DFT results

crystal	symmetry	case	method	remark	surface energy [J/m2]
LiBaIr	P6$_{3}$/mmc	(0001) slab	PBE	perhaps lowered by a distortion	0.6